Simulation summary

Calculations on monoclinic SbH<sub>2</sub>Cl<sub>6</sub> (space group C2/c) with r²SCAN+rVV10 yield a hole effective mass along c of 3.5 mₑ, a hole effective mass along the b axis of 3.6 mₑ and a m<sub>h</sub>* (⊥ bc plane) of 6.0 mₑ.
With r²SCAN+rVV10, we obtain for triclinic C<sub>30</sub>H<sub>18</sub>N<sub>6</sub> (space group P-1) an effective mass of holes at an angle of 2° to [1−10] of 2.8 mₑ and a m*<sub>h</sub> (∥ [110]) of 11 mₑ.
With r²SCAN+U, we obtain for SrNiF6 (space group R-3m) a hole effective mass in the ab plane of 2.5 mₑ and a hole effective mass along c of 11 mₑ.
With r²SCAN+rVV10, we obtain for triclinic C<sub>13</sub>H<sub>15</sub>AlN<sub>2</sub> (space group P-1) an effective mass of holes at an angle of 11° to [111] of 1.8 mₑ, an effective mass of holes at an angle of 5° to [1−11] of 5.2 mₑ and an effective mass of holes at an angle of 8° to [10−1] of 11 mₑ.
With r²SCAN+rVV10, we obtain for CsKLiBi (space group R3m) a hole effective mass in the ab plane of 0.93 mₑ and a hole effective mass along c of 31 mₑ.
Calculations on rhombohedral ZnZrF<sub>6</sub> (space group R-3) with DFT (r2SCAN) yield a hole effective mass in the ab plane of 2.6 mₑ and a hole effective mass along c of 2.7 mₑ.
With DFT (r2SCAN), we obtain for monoclinic Li<sub>2</sub>Ag<sub>2</sub>HgF<sub>6</sub> (space group C2/m) a m*<sub>h</sub> (∥ [101]) of 1.2 mₑ and a hole effective mass along the b axis of 25 mₑ.
With r²SCAN+rVV10, we obtain for rhombohedral RbTmS<sub>2</sub> (space group R-3m) a hole effective mass in the ab plane of 0.60 mₑ and a hole effective mass along c of 4.6 mₑ.
With r²SCAN+rVV10, we obtain for rhombohedral K<sub>3</sub>NpCl<sub>6</sub> (space group R-3) a hole effective mass along c of 30 mₑ.
With r²SCAN+rVV10, we obtain for triclinic C<sub>12</sub>H<sub>16</sub>N<sub>2</sub>O<sub>3</sub> (space group P-1) a hole effective mass at 4° from the a axis of 1.8 mₑ and an effective hole mass at 15 degrees from the direction perpendicular to the a–c plane of 22 mₑ.
Calculations on orthorhombic NaAgFeCl<sub>4</sub> (space group I2<sub>1</sub>2<sub>1</sub>2<sub>1</sub>) with r²SCAN+U yield a hole effective mass along c of 2.9 mₑ, a hole effective mass along the b axis of 5.5 mₑ and an a-axis hole effective mass of 9.2 mₑ.
Calculations on orthorhombic C<sub>8</sub>H<sub>5</sub>NO<sub>4</sub> (space group Pna2<sub>1</sub>) with r²SCAN+rVV10 yield an a-axis hole effective mass of 16 mₑ, a hole effective mass along c of 18 mₑ and a hole effective mass along the b axis of 29 mₑ.
Calculations on monoclinic Ag<sub>2</sub>UV<sub>2</sub>Se<sub>6</sub> (space group C2/m) with DFT (r2SCAN) yield a hole effective mass along the b axis of 1.8 mₑ, an effective mass of holes at an angle of 14° to [10−1] of 2.1 mₑ and an effective mass of holes at an angle of 16° to [101] of 4.0 mₑ.
Calculations on orthorhombic MgTlSb (space group Pnma) with r²SCAN+rVV10 yield a hole effective mass along the b axis of 0.40 mₑ, an a-axis hole effective mass of 0.60 mₑ and a hole effective mass along c of 1.3 mₑ.
Calculations on tetragonal NiAl<sub>2</sub>S<sub>4</sub> (space group P4<sub>1</sub>22) with DFT (r2SCAN) yield a hole effective mass in the ab plane of 3.2 mₑ and a hole effective mass along c of 0.89 mₑ.
Calculations on Tl₃CeF₇ (space group Cm) with DFT (r2SCAN) yield a hole effective mass at 8° from the c axis of 1.7 mₑ, a hole effective mass along the b axis of 5.1 mₑ and a hole effective mass m<sub>h</sub>* at 8° from the (100) normal of 14 mₑ.
Calculations on Rb2OsO2F4 (space group C2/m) with DFT (r2SCAN) yield a hole effective mass along the b axis of 5.5 mₑ.
Calculations on AgMn(PO4)2 (space group C2/m) with r²SCAN+U yield an effective mass of holes at an angle of 12° to [101] of 0.88 mₑ, a hole effective mass along the b axis of 1.8 mₑ and an effective mass of holes at an angle of 4° to [10−1] of 2.8 mₑ.
Calculations on monoclinic SrBiAuTe<sub>3</sub> (space group P2<sub>1</sub>/m) with r²SCAN+rVV10 yield a hole effective mass along the b axis of 0.25 mₑ, an a-axis hole effective mass of 3.2 mₑ and an out-of-plane hole effective mass (⊥ ab) of 48 mₑ.
Calculations on 1T-TiS<sub>2</sub> with r²SCAN+rVV10 yield a hole effective mass in the ab plane of 0.18 mₑ and a hole effective mass along c of 1.9 mₑ.
Calculations on triclinic RbRhH<sub>4</sub> (space group P-1) with DFT (r2SCAN) yield an a-axis hole effective mass of 0.58 mₑ and a valence-band hole effective mass at an angle of 16° to the reciprocal axis c* of 18 mₑ.
Calculations on monoclinic C<sub>5</sub>H<sub>12</sub>ClNO (space group P2<sub>1</sub>/c) with r²SCAN+rVV10 yield a valence-band hole effective mass at an angle of 19° to the reciprocal axis c* of 3.9 mₑ, a hole effective mass at 19° from the a axis of 7.5 mₑ and a hole effective mass along the b axis of 32 mₑ.
With r²SCAN+rVV10, we obtain for monoclinic Rb<sub>2</sub>CeSnSe<sub>4</sub> (space group P2/m) a hole effective mass at 4° from the a axis of 0.53 mₑ, a hole effective mass along the b axis of 2.5 mₑ and a valence-band hole effective mass at an angle of 4° to the reciprocal axis c* of 7.2 mₑ.
Calculations on monoclinic BiCdBr (space group Cm) with r²SCAN+rVV10 yield a hole effective mass m<sub>h</sub>* at 10° from the (100) normal of 0.24 mₑ, a hole effective mass at 10° from the c axis of 1.8 mₑ and a hole effective mass along the b axis of 1.8 mₑ.
Calculations on monoclinic ordered Sn<sub>0.5</sub>Ge<sub>0.5</sub>F<sub>3</sub> (space group C2/m) with DFT (r2SCAN) yield a hole effective mass along the b axis of 0.95 mₑ, a valence-band hole effective mass at an angle of 5° to the reciprocal axis c* of 2.2 mₑ and a hole effective mass at 5° from the a axis of 3.6 mₑ.
With r²SCAN+rVV10, we obtain for monoclinic Tl<sub>2</sub>SnS<sub>3</sub> (space group C2/m) a hole effective mass at 7° from the a axis of 0.19 mₑ, a hole effective mass along the b axis of 0.51 mₑ and a valence-band hole effective mass at an angle of 7° to the reciprocal axis c* of 0.87 mₑ.
Calculations on Sr4BiSe2I (space group P2/m) with r²SCAN+rVV10 yield a hole effective mass along the b axis of 0.15 mₑ, an effective mass of holes at an angle of 13° to [101] of 1.5 mₑ and an effective mass of holes at an angle of 13° to [10−1] of 2.8 mₑ.
Calculations on monoclinic KBiIF<sub>3</sub> (space group C2/m) with DFT (r2SCAN) yield a hole effective mass along the b axis of 0.39 mₑ and an a-axis hole effective mass of 1.8 mₑ.
With DFT (r2SCAN), we obtain for tetragonal PrCdSbO (space group P4/nmm) a hole effective mass in the ab plane of 0.27 mₑ and a hole effective mass along c of 2.0 mₑ.
With DFT (r2SCAN), we obtain for monoclinic Li<sub>3</sub>Ce<sub>2</sub>AgSe<sub>6</sub> (space group C2/m) an effective mass of holes at an angle of 5° to [101] of 0.90 mₑ, a hole effective mass along the b axis of 1.8 mₑ and an effective mass of holes at an angle of 4° to [10−1] of 5.3 mₑ.
Calculations on monoclinic Rb<sub>3</sub>AmO<sub>4</sub> (space group P2/c) with DFT (r2SCAN) yield a valence-band hole effective mass at an angle of 5° to the reciprocal axis c* of 3.5 mₑ, a hole effective mass at 5° from the a axis of 7.7 mₑ and a hole effective mass along the b axis of 13 mₑ.
Calculations on monoclinic Be<sub>4</sub>(P<sub>2</sub>S<sub>6</sub>)<sub>3</sub> (space group C2/m) with r²SCAN+rVV10 yield a hole effective mass along the b axis of 0.82 mₑ, an effective mass of holes at an angle of 19° to [101] of 3.8 mₑ and an effective mass of holes at an angle of 31° to [10−1] of 17 mₑ.